First-principles data

Ti5HfN4 in C2/m, No. 12 / r2SCAN / interband imaginary permittivity ε″ at 3 eV: 12 / interband imaginary permittivity ε″ at 5 eV: 8.4
Al6Cu4Ca in P-6m2, No. 187 / r2SCAN / interband imaginary permittivity ε″ at 3 eV: 18 / interband imaginary permittivity ε″ at 5 eV: 4.8
La2Pt3AlSi4 in P-4m2 / r2SCAN / interband imaginary permittivity ε″ at 3 eV: 13 / interband imaginary permittivity ε″ at 5 eV: 9.0
BaPtGe2 in Cmcm / r2SCAN / interband imaginary permittivity ε″ at 3 eV: 11 / interband imaginary permittivity ε″ at 5 eV: 7.0
MoNb6Ta in Cmmm, No. 65 / r2SCAN / interband imaginary permittivity ε″ at 3 eV: 19 / interband imaginary permittivity ε″ at 5 eV: 23
AuNi2CoN in P4/mmm, No. 123 / r2SCAN / interband imaginary permittivity ε″ at 3 eV: 13 / interband imaginary permittivity ε″ at 5 eV: 10
V2ScBaO8 in P-3m1, No. 164 / r2SCAN / interband imaginary permittivity ε″ at 0.5 eV: 4.2 / interband imaginary permittivity ε″ at 0.75 eV: 0.40 / interband imaginary permittivity ε″ at 1 eV: 0.29 / interband imaginary permittivity ε″ at 1.25 eV: 0.20 / interband imaginary permittivity ε″ at 1.5 eV: 0.15 / interband imaginary permittivity ε″ at 2 eV: 0.14
In2Pd3Mg in P-3m1, No. 164 / r2SCAN / interband imaginary permittivity ε″ at 0.5 eV: 42 / interband imaginary permittivity ε″ at 0.75 eV: 10 / interband imaginary permittivity ε″ at 1 eV: 4.2 / interband imaginary permittivity ε″ at 1.25 eV: 2.2 / interband imaginary permittivity ε″ at 1.5 eV: 1.4 / interband imaginary permittivity ε″ at 2 eV: 2.4
Sr3Au4In in Immm / r2SCAN / interband imaginary permittivity ε″ at 0.5 eV: 42 / interband imaginary permittivity ε″ at 0.75 eV: 24 / interband imaginary permittivity ε″ at 1 eV: 15 / interband imaginary permittivity ε″ at 1.25 eV: 9.6 / interband imaginary permittivity ε″ at 1.5 eV: 8.6 / interband imaginary permittivity ε″ at 2 eV: 6.7
Au6ZrHf2 in C2/m, No. 12 / r2SCAN / interband imaginary permittivity ε″ at 3 eV: 14 / interband imaginary permittivity ε″ at 5 eV: 13
Sn4As3 in R-3m, No. 166 / r2SCAN+rVV10 / interband imaginary permittivity ε″ at 3 eV: 14 / interband imaginary permittivity ε″ at 5 eV: 3.8
Hf3MnRh2 in P4/mmm / r2SCAN / interband imaginary permittivity ε″ at 0.5 eV: 36 / interband imaginary permittivity ε″ at 0.75 eV: 25 / interband imaginary permittivity ε″ at 1 eV: 22 / interband imaginary permittivity ε″ at 1.25 eV: 24 / interband imaginary permittivity ε″ at 1.5 eV: 23 / interband imaginary permittivity ε″ at 2 eV: 17
InZn4Mg in F-43m, No. 216 / r2SCAN / interband imaginary permittivity ε″ at 0.5 eV: 188 / interband imaginary permittivity ε″ at 0.75 eV: 192 / interband imaginary permittivity ε″ at 1 eV: 95 / interband imaginary permittivity ε″ at 1.25 eV: 60 / interband imaginary permittivity ε″ at 1.5 eV: 32 / interband imaginary permittivity ε″ at 2 eV: 14
V3W3Mo2 in Immm / r2SCAN / interband imaginary permittivity ε″ at 0.5 eV: 60 / interband imaginary permittivity ε″ at 0.75 eV: 40 / interband imaginary permittivity ε″ at 1 eV: 35 / interband imaginary permittivity ε″ at 1.25 eV: 36 / interband imaginary permittivity ε″ at 1.5 eV: 32 / interband imaginary permittivity ε″ at 2 eV: 26
Pt2CaSi in Pnma, No. 62 / r2SCAN / interband imaginary permittivity ε″ at 3 eV: 11 / interband imaginary permittivity ε″ at 5 eV: 6.0
AlZnZr2 in Cmmm, No. 65 / r2SCAN / interband imaginary permittivity ε″ at 3 eV: 16 / interband imaginary permittivity ε″ at 5 eV: 9.2
PdMoTi4 in P4/mmm, No. 123 / r2SCAN / interband imaginary permittivity ε″ at 3 eV: 15 / interband imaginary permittivity ε″ at 5 eV: 11
La5Ag3 in P63/mcm / r2SCAN / interband imaginary permittivity ε″ at 3 eV: 6.3 / interband imaginary permittivity ε″ at 5 eV: 3.2
Al3CuPd12 in P4/mmm, No. 123 / r2SCAN / interband imaginary permittivity ε″ at 0.5 eV: 126 / interband imaginary permittivity ε″ at 0.75 eV: 69 / interband imaginary permittivity ε″ at 1 eV: 38 / interband imaginary permittivity ε″ at 1.25 eV: 29 / interband imaginary permittivity ε″ at 1.5 eV: 23 / interband imaginary permittivity ε″ at 2 eV: 22
Ga3Ir4Ti in Pmma, No. 51 / r2SCAN / interband imaginary permittivity ε″ at 0.5 eV: 40 / interband imaginary permittivity ε″ at 0.75 eV: 37 / interband imaginary permittivity ε″ at 1 eV: 31 / interband imaginary permittivity ε″ at 1.25 eV: 26 / interband imaginary permittivity ε″ at 1.5 eV: 23 / interband imaginary permittivity ε″ at 2 eV: 22
Hf3Ir2Zn in Cmmm / r2SCAN / interband imaginary permittivity ε″ at 0.5 eV: 34 / interband imaginary permittivity ε″ at 0.75 eV: 26 / interband imaginary permittivity ε″ at 1 eV: 27 / interband imaginary permittivity ε″ at 1.25 eV: 31 / interband imaginary permittivity ε″ at 1.5 eV: 30 / interband imaginary permittivity ε″ at 2 eV: 22
Pd4Mg2La3 in C2/m, No. 12 / r2SCAN / interband imaginary permittivity ε″ at 0.5 eV: 69 / interband imaginary permittivity ε″ at 0.75 eV: 55 / interband imaginary permittivity ε″ at 1 eV: 39 / interband imaginary permittivity ε″ at 1.25 eV: 26 / interband imaginary permittivity ε″ at 1.5 eV: 18 / interband imaginary permittivity ε″ at 2 eV: 12
Zn4NiMg5 in P4/mmm, No. 123 / r2SCAN / interband imaginary permittivity ε″ at 3 eV: 8.4 / interband imaginary permittivity ε″ at 5 eV: 2.1
Ag2Gd in I4/mmm, No. 139 / r2SCAN / interband imaginary permittivity ε″ at 0.5 eV: 25 / interband imaginary permittivity ε″ at 0.75 eV: 15 / interband imaginary permittivity ε″ at 1 eV: 16 / interband imaginary permittivity ε″ at 1.25 eV: 19 / interband imaginary permittivity ε″ at 1.5 eV: 21 / interband imaginary permittivity ε″ at 2 eV: 18